Computed values

Task: estimate the r2SCAN meta-GGA result for NiPdTe3 in Cmc2_1, orthorhombic.
Answer: mean Bader charge on nickel atoms 0.12 e, mean Bader charge on palladium atoms -0.15 e and mean Bader charge on tellurium atoms 0.01 e

Task: estimate the r2SCAN meta-GGA result for Mg3IrCu2 in P-3m1, trigonal.
Answer: perceptual lightness L* 86, CIELAB red-green coordinate a* 1, color parameter b* 2 and C* (CIELAB color) 3